Computed values

r²SCAN predicts that NbRh3 on Si(110) has an energy per unit interface area of -0.83 J/m2. r²SCAN gives AgFPbSe (space group P4/nmm) a computed bandgap energy of 1.53 eV.